Computed values

r2SCAN + SOC gives tetragonal Ti5Fe4In (P4/mmm) a spin contribution to the magnetization of 0.14 T.
r2SCAN + SOC predicts that tetragonal LiMgVF6 (P42nm) has a spin contribution to the magnetization of 0.24 T.
r2SCAN + SOC predicts that tetragonal NiPd6In (P4/mmm) has a spin contribution to the magnetization of 0.19 T.
r2SCAN + SOC gives trigonal TlMnScF6 (P312) a spin contribution to the magnetization of 0.37 T.